Computed values

cubic Y3ScO in Pm-3m, cubic by r2SCAN+rVV10 → adhesion energy per unit area on Mg(0001) calculated with r2SCAN+rVV10 1.81 J/m2, wetting ratio with the magnesium (0001) surface calculated using r2SCAN with the rVV10 van der Waals correction 1.276